First-principles data

According to r2SCAN, MgEuF<sub>4</sub> [Cmc2<sub>1</sub>, no. 36] has a cell volume of 319.4 Å³ and a number of atoms in the cell of 24.